{"formula": "4H-AlN", "sg": "P6_3mc", "case": "point defect Mg_Al, crystallographic site 2a located at 0, 0, 0", "xc": "r2SCAN with HSE06 band edges", "remark": "further charges may be stable", "no-phonon line energy for electron trapping by the defect in charge state 0 [eV]": 4.14, "lattice reorganization energy λ (e⁻ capture, initial q = 0) [eV]": 0.63, "average phonon energy ⟨ħω⟩ for electron trapping at a defect of charge 0 [meV]": 80, "lower bound on the HR factor for electron capture at charge 0": 8.0, "classical energy barrier to non-radiative electron capture by the defect in charge state 0 [eV]": 4.85, "emission peak energy for radiative electron capture in charge state 0 [eV]": 3.51}
{"formula": "CaNbSbO6", "sg": "P-31c", "case": "at 300 K", "xc": "r2SCAN", "frequency below which phonons contribute 50% of κL [cm⁻¹]": 63, "frequency below which phonons contribute 90% of κL [cm⁻¹]": 180}